Within DFT-r2SCAN, TaNi5PdAl (P4/mmm) is found to have a volume of the unit cell of 96.74 Å³, a number of formula units Z of 1 and a volume per atom of 12.09 Å³. Within DFT-r2SCAN, LiMnF4 (P21/c) is found to have a volume of the unit cell (Z = 2) of 130.4 Å³ and a volume per atom of 10.87 Å³. Within DFT-r2SCAN, La2C2I (C2/c) is found to have a volume of the unit cell of 484.6 Å³ and a number of atoms in the cell of 20. Cs2ReBr5F (I4mm) was studied in r2SCAN+rVV10, where its volume of the unit cell (18 atoms) equals 585.2 Å³. Pb2Sn4MgCdTe8 (Fmmm) was studied in PET-MAD-S 1.6 (machine-learned potential), where its volume of the unit cell equals 2037 Å³, its number of atoms in the cell equals 64 and its volume per atom equals 31.82 Å³. Cu2MnGeS2Te2 (Fmm2) was studied in SevenNet-l3i5 (machine-learned potential), where its volume of the unit cell (32 atoms) equals 747.6 Å³. NbMo3C2N2 (P-3m1) was studied in DFT-r2SCAN, where its volume of the unit cell equals 83.51 Å³ and its number of formula units Z equals 1. helvite (Be3Mn4Si3O12S) was studied in MS2, where its volume of the unit cell (46 atoms) equals 562.1 Å³. Within r2SCAN+rVV10, BiInSn2Br8 (P-1) is found to have a volume of the unit cell (12 atoms) of 428.0 Å³. alpha-BeI2 (Ibam) was studied in PET-OMAD-S+D3(BJ) (machine-learned potential), where its volume of the unit cell equals 359.5 Å³ and its number of formula units Z equals 4. CrPb2 (I4/mmm) was studied in DFT-PBEsol (remark: not the ground state), where its volume of the unit cell (6 atoms) equals 146.7 Å³. Cd4Hg2SeTe5 (Cm) was studied in PET-OMat-S (machine-learned potential), where its volume of the unit cell equals 850.3 Å³ and its number of atoms in the cell equals 24. antiperovskite Co3InN was studied in revPBE, where its volume of the unit cell equals 58.26 Å³ and its number of atoms in the cell equals 5. Within MACE-MPA-0 (machine-learned potential), LaTiO2Te (P4/mmm) is found to have a volume of the unit cell of 94.89 Å³, a number of atoms in the cell of 5 and a volume per atom of 18.98 Å³. RbSn2Ta3O10 (Amm2) was studied in DFT-r2SCAN, where its volume of the unit cell (Z = 2) equals 479.0 Å³. YSc2Ni3 (P4/mmm) was studied in PET-OMat-S (machine-learned potential), where its volume of the unit cell equals 101.6 Å³, its number of atoms in the cell equals 6 and its volume per atom equals 16.94 Å³. TiNbGe2Si2 (C2) was studied in DFT-PBEsol, where its volume of the unit cell equals 178.8 Å³ and its number of formula units Z equals 2. Within DFT-PBEsol, VRu5 (P1) is found to have a volume of the unit cell (Z = 1) of 79.60 Å³ and a volume per atom of 13.27 Å³. Fe3CrO6 (P-1) was studied in r2SCAN+U, where its volume of the unit cell equals 200.8 Å³ and its number of formula units Z equals 2. SbBN2 (C2/m) was studied in rVV10, where its volume of the unit cell (Z = 4) equals 225.2 Å³ and its volume per atom equals 14.08 Å³. Within DFT-r2SCAN, Ag2CdGeS4 (Pmn21) is found to have a volume of the unit cell of 367.8 Å³ and a number of atoms in the cell of 16. PbCu2Te3 (P21/m) was studied in rev-vdW-DF2, where its volume of the unit cell (Z = 2) equals 316.9 Å³. Ti2Mn2RhIrGa2 (P-4m2) was studied in DFT-r2SCAN, where its volume of the unit cell equals 114.9 Å³ and its number of atoms in the cell equals 8. Within DFT-r2SCAN, Ca3AuIn3Ge2 (P-62m) is found to have a volume of the unit cell of 212.1 Å³, a number of atoms in the cell of 9 and a volume per atom of 23.56 Å³. Within PET-MAD-S 1.6 (machine-learned potential), Al2Ga2SnAs2Se (C2) is found to have a volume of the unit cell (Z = 2) of 397.0 Å³ and a volume per atom of 24.81 Å³. Within PBE+D3(BJ), NbMoSSe3 (P3m1) is found to have a volume of the unit cell of 118.2 Å³, a number of atoms in the cell of 6 and a volume per atom of 19.70 Å³. Within DFT (LDA), MgO (P42/mnm) is found to have a volume of the unit cell of 96.05 Å³ and a number of atoms in the cell of 8. Within PBEsol+D3(BJ), Cs2TeBr3Cl3 (Cm) is found to have a volume of the unit cell of 537.4 Å³, a number of formula units Z of 2 and a volume per atom of 29.85 Å³. Within DFT-r2SCAN, ErNiGe3 (Cmmm) is found to have a volume of the unit cell of 350.6 Å³ and a number of formula units Z of 4. Within N12, LaAuS2 (Pmma) is found to have a volume of the unit cell (Z = 2) of 196.0 Å³. W3Pd (P4/nmm) was studied in DFT-r2SCAN, where its volume of the unit cell equals 124.7 Å³, its number of formula units Z equals 2 and its volume per atom equals 15.59 Å³. Ag2PbBi2Te2 (R-3m) was studied in r2SCANh, where its volume of the unit cell (hexagonal axes, Z = 3) equals 706.0 Å³.